Computed values

Calculations on a missing La atom in LaTlGeSe4 (Pbca, #61) with r2SCAN+rVV10 with HSE06 band edges (remark: further charges may be stable) yield a transition level ε(+1/-1) measured from the VBM of 0.27 eV, a transition level ε(+1/-1) measured down from the CBM of 1.72 eV, a transition level ε(-1/-3) measured from the VBM of 0.88 eV and a transition level ε(-1/-3) measured down from the CBM of 1.11 eV.